Calculated properties

DFT-HSE06 run on Na₂TiO₃ (C2/c) finished: theoretical min. direct gap = 5.21 eV, crystal density = 2.93 g/cm^3, decomposition energy (negative if stable) = 69 meV/atom [measured: Na2TiO3 (phase not stated): density = 3.19 g/cm³]
HSE06+D3 run on RbSnF₃ (R3m) finished: theoretical min. direct gap = 4.58 eV, crystal density = 4.13 g/cm^3, decomposition energy (negative if stable) = 89 meV/atom
DFT-HSE06 run on CsBi₂ClF₆ (Cmcm) finished: theoretical min. direct gap = 5.90 eV
HSE06+D3 run on Ge2TeI2 (R-3m) finished: theoretical min. direct gap = 1.52 eV, crystal density = 5.75 g/cm^3
DFT-HSE06 run on Li2MgHfO4 (I-4m2) finished: theoretical min. direct gap = 5.45 eV
DFT-HSE06 run on BaCa2Br6 (Pnma) finished: theoretical min. direct gap = 5.94 eV
DFT-HSE06 run on YCuAsI (P-3m1) finished: theoretical min. direct gap = 2.18 eV, crystal density = 5.35 g/cm^3, decomposition energy (negative if stable) = -6 meV/atom
DFT-HSE06 run on TlAgO₂ (R-3m) finished: theoretical min. direct gap = 0.78 eV